Calculated properties

At the r2SCAN meta-GGA level, Y2Pt5Ga (I4mm) shows an interband ε2 (0.5 eV) of 58, an interband ε2 (0.75 eV) of 40, an interband ε2 (1 eV) of 37, an interband ε2 (1.25 eV) of 41, an interband ε2 (1.5 eV) of 30 and an interband ε2 (2 eV) of 29.
At the r2SCAN meta-GGA level, TaGa (Cmcm) shows a colour CIELAB (L*) of 76, a colour CIELAB (a*) of 0.00, a colour CIELAB (b*) of 3 and a colour CIELAB (C*) of 3.
According to r2SCAN meta-GGA, Y4Pt2Zn5 (P2/m) has a formation energy of -0.64 eV/atom.
At the r2SCAN meta-GGA level, Sr3PtTe4 (R-3m) shows a magnetic moment of 0.00 μB/atom.